DFT results

Formula	Space group	Theory	Remark	Result
Co2NiSi6	I4/mmm	GFN1-xTB (tight binding)	-	volume of the unit cell 251.7 Å³; number of atoms in the cell 18
ordered HfGe₀.₇₅Sn₀.₂₅	Cmm2	PBEsol	doubtful: it relaxed to a cell whose proportions differ from the given one's by over 8%	cell volume V 307.5 Å³; number of atoms in the cell 16; volume per atom 19.22 Å³
intermetallic ZrPdNiSn	F-43m	HSEsol	-	cell volume 259.4 Å³; number of formula units Z 4; volume per atom 16.21 Å³
gold iridium iodide (Au₃IrI₆)	P312	r2SCAN+D4	-	unit cell volume 328.2 Å³; number of atoms in the cell 10